Calculated properties

the RPA on a second structure type (on r2SCAN's orbitals) gives YNiSb (space group F-43m) a ΔE_RPA (ZrBeSi-type phase − this phase) of 95 meV/atom.